Cs4Co2W2N7 (P-1) | a learned potential, on slabs that it relaxed and DFT didn't | average surface energy of the equilibrium crystal shape from slabs relaxed with a machine-learned potential rather than DFT 0.29 J/m² | Wulff area fraction of the main facet family from slabs relaxed with a machine-learning potential but not with DFT 70 % | Wulff shape flatness (MLIP-relaxed slabs, no DFT relaxation) 4.38 | elongation of the equilibrium crystal shape from slabs relaxed with a machine-learned potential rather than DFT 1.02 | Wulff shape sphericity (MLIP-relaxed slabs, no DFT relaxation) 0.63